According to DFT (r2SCAN), a (310)-oriented surface of CsCl-type CoBe has an E_surf of 2.4 J/m2.
According to DFT (r2SCAN), a (100)-oriented surface of CuScS2 [Pnma] has an E_surf of 0.6 J/m2.
According to DFT (r2SCAN), a (11-22)-oriented surface of Mg6GaGe2 [P-62m] has an E_surf of 0.8 J/m2.
According to DFT (r2SCAN), the (100) surface of zinc-blende CdSe [F-43m] has an E_surf of 0.5 J/m2.